DFT results

r²SCAN predicts that Rb2LiCuI4 (space group I-42m, tetragonal) has a unit cell volume of 569.1 Å³ and a number of formula units Z of 2.

PET-OMat-S (machine-learned potential) gives Rh2CoAl2 (space group I4/mmm, tetragonal) a unit cell volume (10 atoms) of 137.4 Å³ and a volume per atom of 13.74 Å³.

GGA-PBEsol gives Nb3C2 (space group P4/mbm, tetragonal) a unit cell volume (10 atoms) of 118.4 Å³.

GGA-PBEsol gives MnFeIr2 (space group I-4m2) (remark: doubtful) a unit cell volume of 99.74 Å³ and a number of atoms in the cell of 8.

PET-MAD-S 1.6 (machine-learned potential) gives Ag2PdH2 (space group I4/mmm, tetragonal) a unit cell volume of 115.6 Å³ and a number of atoms in the cell of 10.

HSE predicts that Ti6ZrMoC4 (space group R3m, rhombohedral) has a unit cell volume (hexagonal axes, 36 atoms) of 480.2 Å³.

r²SCAN predicts that VO2F (space group Cc) has a unit cell volume (Z = 4) of 194.2 Å³.

GGA-PBEsol gives Cd4SeTe3 (space group Pmm2, orthorhombic) a unit cell volume of 261.8 Å³ and a number of formula units Z of 1.

SevenNet-l3i5 (machine-learned potential) gives ZrVBi (space group I4/mmm, tetragonal) a unit cell volume of 263.5 Å³ and a number of atoms in the cell of 12.

DFT-LDA gives Ge3SSe5 (space group P31m) a unit cell volume of 187.7 Å³ and a number of formula units Z of 1.

r²SCAN gives Li2CaAg2P2 (space group R-3m, rhombohedral) a unit cell volume (hexagonal axes) of 367.0 Å³ and a number of formula units Z of 3.

GGA-PBEsol gives Hg3PbTe4 (space group Pm-3m) a unit cell volume of 229.9 Å³, a number of atoms in the cell of 8 and a volume per atom of 28.73 Å³.

r²SCAN gives KGa2TiSbO8 (space group P42/m) a unit cell volume (Z = 4) of 614.6 Å³.

r²SCAN predicts that Sr2ZnP2 (space group I4/mmm) has a unit cell volume of 296.9 Å³ and a number of atoms in the cell of 10.

AM05 predicts that Cd4S3Se (space group Amm2, orthorhombic) has a unit cell volume of 408.5 Å³ and a number of formula units Z of 2.

AM05 gives LaNi2As2 (space group P-3m1, trigonal) a unit cell volume (5 atoms) of 91.90 Å³.

GGA-PBE gives InGaAl2Sb4 (space group P-4m2, tetragonal) a unit cell volume of 253.0 Å³ and a number of atoms in the cell of 8.

r²SCAN predicts that RhCu3Al6 (space group P3m1, trigonal) has a unit cell volume of 147.9 Å³ and a number of atoms in the cell of 10.

GGA-PBEsol predicts that TaVC2 (space group R-3m, rhombohedral) has a unit cell volume (hexagonal axes, 12 atoms) of 118.7 Å³ and a volume per atom of 9.890 Å³.

DFT-LDA gives LaSF (lanthanum fluoride sulfide) (space group P63/mmc, hexagonal) a unit cell volume (6 atoms) of 110.6 Å³.

MACE-MPA-0 (machine-learned potential) gives cubic germanium monotelluride a unit cell volume of 217.0 Å³ and a number of formula units Z of 4.

PBE0 predicts that NaPO2F2 (space group Pnma) has a unit cell volume of 362.4 Å³ and a number of formula units Z of 4.

GGA-PBEsol gives V3FeAl2C2 (space group P3m1) a unit cell volume of 91.83 Å³ and a number of formula units Z of 1.

HSE predicts that SrFeO6I (space group P312, trigonal) (remark: not the ground state) has a unit cell volume (Z = 1) of 125.2 Å³.

r²SCAN predicts that In2Al4N3As3 (space group P3m1) has a unit cell volume (Z = 1) of 215.4 Å³.

r²SCAN predicts that MgRuPtAl (space group F-43m, cubic) has a unit cell volume of 225.7 Å³, a number of atoms in the cell of 16 and a volume per atom of 14.11 Å³.

GGA-PBE predicts that MnP-type PdGe (space group Pnma) has a unit cell volume of 132.3 Å³, a number of formula units Z of 4 and a volume per atom of 16.54 Å³.

HSE gives KLiBr2 (space group Cmcm) a unit cell volume of 480.5 Å³, a number of formula units Z of 4 and a volume per atom of 30.03 Å³.

GGA-PBEsol predicts that AlW7 (space group P4/mmm) has a unit cell volume of 124.4 Å³ and a number of atoms in the cell of 8.

r²SCAN+U gives Cs7V2F11 (space group I4/mmm, tetragonal) a unit cell volume of 864.0 Å³, a number of atoms in the cell of 40 and a volume per atom of 21.60 Å³.

r²SCAN predicts that Y4N2Te3 (space group C2/m, monoclinic) has a unit cell volume (18 atoms) of 456.8 Å³ and a volume per atom of 25.38 Å³.

B3LYP predicts that Tb2Ti2O7 (terbium titanate) (space group C2/m, monoclinic) has a unit cell volume of 335.5 Å³, a number of atoms in the cell of 22 and a volume per atom of 15.25 Å³.